Task: estimate the r2SCAN result for Cd₂AsI (space group No. 187).
Answer: volume of the conventional unit cell (Z = 1) 109.8 Å³ and volume per atom 27.45 Å³

Task: estimate the r2SCAN result for Bi₂RuNiZr₂ (space group No. 122).
Answer: volume of the conventional unit cell 506.9 Å³ and number of atoms in the cell 24